First-principles data

Calculations on the lanthanum tin oxide La3SnO6 [Cmc21, no. 36] with r2SCAN + SOC (remark: The undoped crystal's own electrons and holes change the coefficient by 10 μV/K or more up to 10²⁰ per cm³ at 300 K, up to 10²⁰ at 600 K and up to 10²¹ at 900 K, and the second set's often at heavier doping and lower temperature too. Those values, of which some even have their sign reversed, hang on the overlap, and on giving electrons and holes the same relaxation time. r2SCAN can close a real gap. HSE06 gives these bands no gap) yield a undoped Seebeck coefficient (300 K) of 0 μV/K, a undoped Seebeck coefficient (600 K) of 1 μV/K and a undoped Seebeck coefficient (900 K) of 1 μV/K.
With HSE06 + SOC, we obtain for Hf2ZrNiPd3As4 [Pm, no. 6] a undoped Seebeck coefficient (third, 300 K) of 11 μV/K, a undoped Seebeck coefficient (third, 600 K) of 18 μV/K and a undoped Seebeck coefficient (third, 900 K) of 2 μV/K.
With r2SCAN + SOC, we obtain for the yttrium gallium telluride YGaTe3 [Ama2, no. 40] (remark: The undoped crystal's own electrons and holes change the coefficient by 10 μV/K or more up to 10¹⁸ per cm³ at 600 K and up to 10¹⁹ at 900 K, and the second set's often at heavier doping and lower temperature too. Those values hang on the gap, and on giving electrons and holes the same relaxation time. r2SCAN usually makes a gap too narrow. HSE06 gives these bands a gap of 0.84 eV) a undoped Seebeck coefficient (a, 600 K) of -47 μV/K, a undoped Seebeck coefficient (a, 900 K) of -48 μV/K, a undoped Seebeck coefficient (b, 300 K) of -371 μV/K, a undoped Seebeck coefficient (b, 600 K) of -296 μV/K and a undoped Seebeck coefficient (b, 900 K) of -230 μV/K.
Calculations on Ge3As2Te6 [R-3m, no. 166] with r2SCAN + SOC (remark: The undoped crystal's own electrons and holes change the coefficient by 10 μV/K or more up to 10¹⁸ per cm³ at 300 K, up to 10¹⁹ at 600 K and up to 10²⁰ at 900 K, and the second set's often at heavier doping and lower temperature too. Those values hang on the gap, and on giving electrons and holes the same relaxation time. r2SCAN usually makes a gap too narrow) yield a undoped Seebeck coefficient (a, 300 K) of 48 μV/K, a undoped Seebeck coefficient (a, 600 K) of 44 μV/K and a undoped Seebeck coefficient (a, 900 K) of 12 μV/K.
Calculations on the calcium zinc arsenide CaZn2As2 [P-3m1, no. 164] with HSE06 + SOC yield a undoped Seebeck coefficient (600 K) of -252 μV/K and a undoped Seebeck coefficient (900 K) of -215 μV/K.
With r2SCAN + SOC, we obtain for In2GeTe [I-42d, no. 122] (remark: The undoped crystal's own electrons and holes change the coefficient by 10 μV/K or more up to 10¹⁸ per cm³ at 300 K, up to 10¹⁹ at 600 K and up to 10¹⁹ at 900 K, and the second set's often at heavier doping and lower temperature too. Those values, of which some even have their sign reversed, hang on the gap, and on giving electrons and holes the same relaxation time. r2SCAN usually makes a gap too narrow. HSE06 gives these bands a gap of 0.36 eV) a undoped Seebeck coefficient (300 K) of -165 μV/K, a undoped Seebeck coefficient (600 K) of -106 μV/K and a undoped Seebeck coefficient (900 K) of -86 μV/K.
With HSE06 + SOC, we obtain for CaGeSe2 [Pm] a undoped Seebeck coefficient (600 K) of -71 μV/K and a undoped Seebeck coefficient (900 K) of -61 μV/K.
With HSE06 + SOC, we obtain for Zr2RuPdSb2 [I-42d] a undoped Seebeck coefficient (600 K) of 37 μV/K and a undoped Seebeck coefficient (900 K) of -8 μV/K.
With HSE06 + SOC, we obtain for YMgTl intermetallic [P-62m, no. 189] a undoped Seebeck coefficient (300 K) of -26 μV/K, a undoped Seebeck coefficient (600 K) of -35 μV/K and a undoped Seebeck coefficient (900 K) of -31 μV/K.
With HSE06 + SOC, we obtain for TlCu3Se2 [C2/m] a undoped Seebeck coefficient (300 K) of -142 μV/K, a undoped Seebeck coefficient (600 K) of -135 μV/K and a undoped Seebeck coefficient (900 K) of -136 μV/K.
With r2SCAN + SOC, we obtain for LaBiO2Te [I4mm] (remark: The undoped crystal's own electrons and holes change the coefficient by 10 μV/K or more up to 10¹⁸ per cm³ at 600 K and up to 10¹⁹ at 900 K, and the second set's often at heavier doping and lower temperature too. Those values hang on the gap, and on giving electrons and holes the same relaxation time. r2SCAN usually makes a gap too narrow. HSE06 gives these bands a gap of 1.01 eV) a undoped Seebeck coefficient (600 K) of -195 μV/K and a undoped Seebeck coefficient (900 K) of -56 μV/K.
Calculations on the strontium tin telluride SrSn3Te4 [P4/mmm, no. 123] with r2SCAN + SOC (remark: The undoped crystal's own electrons and holes change the coefficient by 10 μV/K or more up to 10¹⁸ per cm³ at 600 K and up to 10¹⁹ at 900 K, and the second set's often at heavier doping and lower temperature too. Those values hang on the gap, and on giving electrons and holes the same relaxation time. r2SCAN usually makes a gap too narrow. HSE06 gives these bands a gap of 0.29 eV) yield a undoped Seebeck coefficient (300 K) of 92 μV/K, a undoped Seebeck coefficient (600 K) of 97 μV/K and a undoped Seebeck coefficient (900 K) of 68 μV/K.
With r2SCAN + SOC, we obtain for ZnAs2 [P21/c] (remark: The undoped crystal's own electrons and holes change the coefficient by 10 μV/K or more up to 10¹⁸ per cm³ at 600 K and up to 10¹⁹ at 900 K, and the second set's often at heavier doping and lower temperature too. Those values hang on the gap, and on giving electrons and holes the same relaxation time. r2SCAN usually makes a gap too narrow. HSE06 gives these bands a gap of 0.91 eV) a undoped Seebeck coefficient (best conducting, 300 K) of 0 μV/K, a undoped Seebeck coefficient (best conducting, 600 K) of 11 μV/K, a undoped Seebeck coefficient (best conducting, 900 K) of -5 μV/K, a undoped Seebeck coefficient (second, 300 K) of -424 μV/K, a undoped Seebeck coefficient (second, 600 K) of -204 μV/K and a undoped Seebeck coefficient (second, 900 K) of -114 μV/K.
Calculations on Ca2N2F [C2/c] with HSE06 + SOC yield a undoped Seebeck coefficient (third, 300 K) of -1 μV/K, a undoped Seebeck coefficient (third, 600 K) of -2 μV/K and a undoped Seebeck coefficient (third, 900 K) of -2 μV/K.
Calculations on CaBi2O4 [Imma] with HSE06 + SOC yield a undoped Seebeck coefficient (a, 900 K) of 188 μV/K and a undoped Seebeck coefficient (c, 900 K) of -883 μV/K.
With HSE06 + SOC, we obtain for SnTe2S6 [C2/m, no. 12] a undoped Seebeck coefficient (best conducting, 600 K) of -642 μV/K, a undoped Seebeck coefficient (best conducting, 900 K) of -402 μV/K, a undoped Seebeck coefficient (second, 600 K) of -340 μV/K, a undoped Seebeck coefficient (second, 900 K) of -175 μV/K, a undoped Seebeck coefficient (third, 600 K) of -121 μV/K and a undoped Seebeck coefficient (third, 900 K) of 24 μV/K.